DFT results

La2AlInO6 (space group R-3) by PBEsol => volume of the conventional unit cell (hexagonal axes) 370.0 Å³, number of atoms in the cell 30
RbCdAsBr3Cl3 (space group No. 1) by PBE0+SOC => unit-cell volume (9 atoms) 308.1 Å³, volume per atom 34.24 Å³
AgAu2Sn (space group No. 216) by MACE-MPA-0 (machine-learned potential) => cell volume 314.4 Å³, number of atoms in the cell 16
Sr2AgCu2V3O12 (space group No. 15) by r2SCAN+U => cell volume (Z = 8) 2046 Å³
Y2GaGe2 (space group C2/m) by LDA => unit cell volume 203.7 Å³, number of formula units Z 2
TlS (space group No. 140) by PBE => volume of the unit cell (16 atoms) 446.1 Å³, volume per atom 27.88 Å³
Nb2AlMo (space group No. 225) by PBEsol => unit cell volume 262.6 Å³, number of atoms in the cell 16
MgCo6Ge6 (space group No. 191) by PBE => volume of the unit cell 171.5 Å³, number of formula units Z 1, volume per atom 13.19 Å³
Li2HCl (space group No. 166) by PET-OMat-S (machine-learned potential) => cell volume V (hexagonal axes) 158.0 Å³, number of formula units Z 3
Cd2ZnS2Te (space group No. 44) by r2SCAN => unit cell volume (Z = 2) 315.8 Å³
Co4NbV3 (space group I4/mmm) by HSE06 => volume of the conventional unit cell (16 atoms) 189.9 Å³
BiGe4Te5 (space group No. 166) by r2SCAN => conventional cell volume (hexagonal axes) 832.5 Å³, number of formula units Z 3
ThCr2Si2-type BaPd2As2 (space group No. 139) by r2SCAN => unit-cell volume (Z = 2) 213.9 Å³, volume per atom 21.39 Å³
Li5Zn2GaN4 (space group No. 82) by r2SCAN => cell volume V 224.6 Å³, number of atoms in the cell 24
AuAlO2 (space group No. 166) by LDA => conventional cell volume (hexagonal axes, Z = 3) 129.7 Å³
Th3GeO4 (space group No. 164) by r2SCAN => unit-cell volume 144.0 Å³, number of formula units Z 1